| Formula | Symmetry | Case | Method | Remark | Result |
|---|---|---|---|---|---|
| amorphous Zn49Zr28Ga16Sn7 oxide | - | - | r2SCAN+rVV10 | a learned potential made the glass | density d 5.60 g cm⁻³ |
| Tl₂FeCl₄ | #4 | - | r2SCAN+U+rVV10 | - | Fe spin moment magnitude (with SOC) 3.46 μB |
| SrThI6 | R-3 | - | SG4 | - | average volume per atom 46.1 Å^3/atom |
| LaVO₄ | #88 | - | r²SCAN | - | m_e* in the ab plane 2.8 mₑ; electron effective mass m_e* along the c direction 6.3 mₑ |
| HfAl2Si | Cmcm | - | r²SCAN | - | electric field gradient (EFG) V_zz at hafnium nuclei -11.9 ×10²¹ V/m²; η_Q(Hf) 0.93; magnitude of e²qQ/h at the Hf site 968 MHz; highest pure quadrupole resonance frequency of hafnium 188 MHz; electric field gradient (EFG) V_zz at aluminum nuclei 0.32 ×10²¹ V/m²; η_Q(Al) 0.63 |
| Ge₀.₂₁P₀.₀₆Se₀.₆₅S₀.₀₈ glass | - | - | r2SCAN+rVV10 | a learned potential made the glass; its conductivities tend to be high | k_min(300 K) in the Cahill-Pohl model 0.26 W m⁻¹ K⁻¹; glass-limit thermal conductivity from Cahill's formula for T ≫ Θ_D 0.26 W m⁻¹ K⁻¹; longitudinal sound speed c_L 2.17 km s⁻¹; shear wave velocity 1.18 km s⁻¹ |
| RbZnBiF₆ | #149 | - | r²SCAN | - | minimum optical phonon frequency ω_min at the Γ point (imaginary modes negative) -66.38 cm⁻¹; orientationally averaged electronic relative permittivity ε_r,∞ 2.203; isotropically averaged refractive index n(λ → ∞) 1.484; birefringence (n_e − n_o) -0.103 |
| Rb₂In₂PbSn | #99 | under +3.6% shear between [001] and [110] | MACE-MPA-0 (machine-learned potential) | - | minimum optical phonon frequency ω_min at the Γ point (imaginary modes negative) 41.39 cm⁻¹ |
| Cs₄RhO₅ | #79 | - | r²SCAN | - | first-order pressure coefficient of the electronic gap 17.2 meV/GPa; computed hydrostatic deformation potential of the gap (dE_g/dlnV) -0.46 eV; computed hydrostatic deformation potential of the lowest direct gap (dE/d ln V) -0.44 eV; d ln μ/d ln V of the magnetic moment μ 0.01; bulk modulus 26.9 GPa |
| Ta₂Nb₃Ag | #65 | - | PBEsol | - | formation enthalpy 0.13 eV/atom |
| V2CrCo3Ga2 | Pn-3m | - | r²SCAN | - | electric field gradient (EFG) V_zz at vanadium nuclei -0.73 ×10²¹ V/m²; η_Q(V) 0.00; magnitude of e²qQ/h at the V site 0.916 MHz; highest pure quadrupole resonance frequency of vanadium 0.196 MHz; electric field gradient (EFG) V_zz at chromium nuclei 0.00 ×10²¹ V/m²; electric field gradient (EFG) V_zz at cobalt nuclei -1.45 ×10²¹ V/m² |
| CdIn₂SiAs₄ | #121 | conduction electrons | r2SCAN + SOC | The undoped crystal's own electrons and holes change the coefficient by 10 μV/K or more up to 10¹⁸ per cm³ at 900 K, and the second set's often at heavier doping and lower temperature too. Those values hang on the gap, and on giving electrons and holes the same relaxation time. r2SCAN usually makes a gap too narrow. HSE06 gives these bands a gap of 0.94 eV | absolute Seebeck coefficient S(T = 900 K) at doping level N = 1e+18 cm⁻³ -262 μV/K; absolute Seebeck coefficient S(T = 900 K) at doping level N = 1e+19 cm⁻³ -124 μV/K |
| Mg₂SSe | #115 | uniaxial strain ε = -1.2% along [001] | LDA | - | strain energy 0.270 meV/atom; uniaxial stress σ (positive in tension) -0.287 GPa |
| CuMg₂AlTe₄ | #121 | bands: hse06, direction: fastest, kelvin: 300, field: 20, length: 50, height: 0.33 | ensemble Monte Carlo (on r2SCAN's valleys corrected by HSE06, with an input set by hand) | with an input chosen by hand | maximum electron drift velocity 1.37 10⁷ cm/s; E-field to attain 90% of max. electron velocity 23 kV/cm; electron peak-velocity field 32 kV/cm; electron drift velocity reduction from E_peak to 2E_peak 25 %; electron drift velocity v_d at E = 20 kV/cm 1.15 10⁷ cm/s; average carrier energy for electrons under a 20 kV/cm applied field 0.078 eV |
| Mg₂AgAu | #123 | - | r²SCAN | - | G-modulus 32.1 GPa; Young's modulus of elasticity 84.9 GPa; lateral contraction ratio ν 0.32; ρ_calc 8.26 g cm⁻³; bulk modulus 80.3 GPa; elastic anisotropy index Aᵁ 2.7 |
| 1T-ZrTe₂ | #164 | - | r2SCAN+rVV10 | - | wavelength of the dip in reflectivity 480 nm; R_min at the reflectivity dip 23 % |
| molybdenum monoboride (001) [I4₁/amd] on a Ni₃Sn₄(001) [C2/m] substrate | - | - | r2SCAN+rVV10 | - | separation work 2.73 J m⁻²; shortest film–substrate distance 2.00 Å; work function of the film minus that of the substrate 0.29 eV |
| Ca₂YSc | #99 | - | r²SCAN | - | density of electronic states at ε_F 0.95 per eV per atom |
| K₂NbO₃F | #107 | - | HSE06 | - | computed direct band gap 4.00 eV; computed SOC-corrected band gap 3.08 eV; ρ_calc 3.67 g cm⁻³; energy relative to competing phases 2 meV/atom |
| Ti₃Mn₂CuO | #227 | - | r²SCAN | - | ρ_calc 6.04 g cm⁻³; atomisation energy per atom 4.78 eV/atom; density of states at the Fermi energy 0.69 per eV per atom |
| MgHfZn₂ | #160 | - | r²SCAN | - | average volume per atom 17.8 Å^3/atom |
| Sr₂V₂O₇ | #12 | conduction electrons | HSE06 + SOC | - | maximum PF/τ at 300 K 13 ×10¹⁰ W/(m K² s); maximum PF/τ at 600 K 18 ×10¹⁰ W/(m K² s); maximum PF/τ at 900 K 16 ×10¹⁰ W/(m K² s) |
| CaGa2As2 | R-3m | at 600 K | r²SCAN | - | cutoff frequency for 50% of the phonon heat transport in 100 nm grains 74 cm⁻¹; cutoff frequency for 90% of the phonon heat transport in 100 nm grains 156 cm⁻¹ |
| TlLuTe₂ | #166 | substitutional lead on the thallium site, optimal growth conditions for forming the defect | r2SCAN+rVV10 with HSE06 band edges | further charges may be stable | formation energy (E_F = E_g/2) 0.91 eV |